Computed values

| compound | symmetry | method | remark | result |
|---|---|---|---|---|
| Nb4VRu | P4/mmm | DFT (r2SCAN) | - | magnetic moment per atom 0.00 Bohr magnetons per atom |
| Ti₃Fe₄Al | P4/mmm, #123 | DFT (r2SCAN) | - | real part of the dielectric function at 633 nm 18; imaginary dielectric function ε_2(633 nm) 30 |
| amorphous Al0.5Si0.5O0.39N0.91 on 4H-SiC | - | DFT (r2SCAN) | a learned potential made the glass | insulator density 2.69 g cm⁻³; insulator's high-frequency relative permittivity ε_∞ 3.42 |
| In₄GaB₂N₇ | Imm2, #44 | hybrid DFT (HSE06) | - | theoretical lowest direct bandgap 1.312 eV |
| BaSrAs₂ | P6̄2m, #189 | r2SCAN+rVV10 | - | conduction-band density-of-states effective mass 0.53 m_e; effective density of states in the conduction band at 300 K 9.7e+18 cm^-3; ΔE to next CB 0.05 eV; hole effective mass 0.79 m_e; hole density-of-states effective mass 1.2 m_e; 300 K effective density of valence-band states N_V 3.5e+19 cm^-3 |
| RuI₂Br | Ama2, #40 | hybrid DFT (HSE06) | - | theoretical lowest direct bandgap 0.73 eV |
| Zr₆In₂S | Fm3̄m, #225 | DFT (r2SCAN) | - | Zr 4d electron count per atom (filled states) 3.1; occupied Zr 4d band centre relative to the VBM -1.52 eV; In 5s electron count per atom (filled states) 1.2; occupied In 5s band centre relative to the VBM -5.83 eV; In 5p electron count per atom (filled states) 2.5; occupied In 5p band centre relative to the VBM -2.02 eV |
| Cs₂LiRhH₆ | P3̄m1, #164 | DFT (r2SCAN) | - | E_hull 0.0 meV atom⁻¹; cohesive energy E_c 2.72 eV/atom; mass density 3.79 g cm⁻³ |